Calculated properties

Within anisotropic Eliashberg theory in PBEsol, Y₆Al₂N (yttrium aluminum nitride) [Fm3̄m] is found to have a superconducting transition temperature from anisotropic Eliashberg theory of 0.6 K.